Computed values

| Formula | Symmetry | Case | Theory | Remark | Result |
|---|---|---|---|---|---|
| ZnPdF6 | R-3 | temperature: 300 | Boltzmann equation in PBEsol | - | mean κ_L at 300 K (BTE, PBEsol) 6.08 W/(m K); smallest eigenvalue of κ_lat (PBEsol, phonon BTE, T = 300 K) 5.36 W/(m K); ratio of highest to lowest directional lattice thermal conductivity at 300 K from the Boltzmann transport equation with PBEsol 1.41; average fractional linewidth Γ/ω at T = 300 K from the phonon BTE with PBEsol force constants 3.20 %; coherence fraction κ_C/κ_L at 300 K (PBEsol, BTE) 5.00 % |
| Gd2Cl3 | C2/m | temperature: 300 | Boltzmann equation in PBEsol | without scattering by spins | mean κ_L at 300 K (BTE, PBEsol) 2.95 W/(m K); smallest eigenvalue of κ_lat (PBEsol, phonon BTE, T = 300 K) 1.23 W/(m K); ratio of highest to lowest directional lattice thermal conductivity at 300 K from the Boltzmann transport equation with PBEsol 3.90 |